Compound, System, Functional, Remark, Result
interface between V3B2 and 6H-SiC(000-1), -, r2SCAN with HSE06 band edges, this method failed its lab check, Schottky barrier to the conduction band 0.69 eV; Schottky barrier to the valence band 2.22 eV
interface between Ti2Cu3 and AlP(001), -, r2SCAN with HSE06 band edges, this method failed its lab check, Schottky barrier to the conduction band 0.57 eV; Schottky barrier to the valence band 1.69 eV
interface between TiH2 and GaN(10-10), -, r2SCAN with HSE06 band edges, this method failed its lab check, Schottky barrier to the conduction band 0.50 eV; Schottky barrier to the valence band 2.66 eV
monoclinic La2Si2O7(001) with a tetragonal Ti2N(210) overlayer, -, r2SCAN+rVV10 with HSE06 band edges, this method failed a lab check: a barrier's change between two metals on one substrate, Schottky barrier to the conduction band 2.07 eV; Schottky barrier to the valence band 4.88 eV
monolayer ZrNCl on NbS2, -, r2SCAN+rVV10 with HSE06 band edges, "this method failed a lab check: a barrier's change between two contacts, against spectra", Schottky barrier to the conduction band 1.64 eV; Schottky barrier to the valence band 1.24 eV
cubic AlP(110) with a cubic TiC(100) overlayer, -, r2SCAN+rVV10 with HSE06 band edges, this method failed a lab check: a barrier's change between two metals on one substrate, Schottky barrier to the conduction band 0.156 eV; Schottky barrier to the valence band 2.11 eV
interstitial hydrogen segregated at the NiSi2(110)/Si(110) interface, 1.59×10¹⁴/cm², r²SCAN, another sort of site lies lower; an idealized interface; this method failed its lab check, "barrier height for electrons (ΦB,n) 0.29 eV; hole Schottky barrier height 0.49 eV"
C54-TiSi2(311) ∥ Si(111) interface, -, HSE, an idealized interface; the same calculation in r2SCAN failed its lab check, "barrier height for electrons (ΦB,n) 0.42 eV; hole Schottky barrier height 0.73 eV"
rhombohedral NaLuS2(10-14) with a hexagonal MoN(10-10) overlayer, -, r2SCAN+rVV10 with HSE06 band edges, this method failed a lab check: a barrier's change between two metals on one substrate, Schottky barrier to the conduction band 0.84 eV; Schottky barrier to the valence band 2.41 eV
CuAu(101) on TiO2-ended SrTiO3(001) (cubic perovskite structure), -, r2SCAN+rVV10 with HSE06 band edges, -, Schottky barrier to the conduction band 0.408 eV
Ir(001)/CuAlO2(01−12), -, r2SCAN+rVV10 with HSE06 band edges, -, Schottky barrier to the conduction band 2.24 eV
cubic BaO(100) with a hexagonal V2AlC(0001) overlayer, -, r2SCAN+rVV10 with HSE06 band edges, this method failed a lab check: a barrier's change between two metals on one substrate, Schottky barrier to the conduction band 0.67 eV; Schottky barrier to the valence band 2.56 eV
orthorhombic BaI2(001) with an orthorhombic Ni2Si(101) overlayer, -, r2SCAN+rVV10 with HSE06 band edges, this method failed a lab check: a barrier's change between two metals on one substrate, Schottky barrier to the conduction band 1.59 eV; Schottky barrier to the valence band 2.30 eV
amorphous Ga0.9Si0.1O1.55 on monolayer MoTe2, -, r2SCAN with hybrid band edges, a learned potential made the glass; this method failed its lab check, "conduction band offset (CBO, the insulator minus the semiconductor) -0.039 eV; valence band offset (VBO, barrier for holes from the semiconductor into the insulator) 3.83 eV"
"tetragonal BaCu2O2(001) with a cubic ZrRh3(100) overlayer, coincidence cell 2", -, r2SCAN+rVV10 with HSE06 band edges, this method failed a lab check: a barrier's change between two metals on one substrate, Schottky barrier to the conduction band 0.301 eV; Schottky barrier to the valence band 2.28 eV
V(110)/NaTaO3(001), -, r2SCAN+rVV10 with HSE06 band edges, -, Schottky barrier to the conduction band 0.144 eV